We ran the bands' velocities (r2SCAN, with PBEsol's spin-orbit correction) on HfTe₄ (space group P4/mcc) and found that its r2SCAN plasma energy including any spin-orbit correction is 1.61 eV. We ran PBE0 on Al_Zr-Ga_Hf in HfZrO₄ (space group Pc) (an ordered alloy) (remark: some electrons of Al_Zr–Ga_Hf(-4) may be the host's own; the host may rearrange around Al_Zr–Ga_Hf(-4); some electrons of Ga_Hf(-3) may be the host's own; the host may rearrange around Ga_Hf(-3)) and found that its binding energy Eb (positive = bound) for (Al_Zr–Ga_Hf)[-4] formed from Al_Zr[-1] + Ga_Hf[-3] is -0.06 eV. When the (101) facet of TbCo₂In (space group Pmma) (top layer Co, then In) is calculated with r2SCAN, the electron work function is 4.18 eV. We ran r2SCAN with HSE06 band edges on the point defect Zn_P in NaZnP (space group P4/nmm) (in the growth that favours it most) and found that its formation energy with the Fermi level at midgap is 2.09 eV.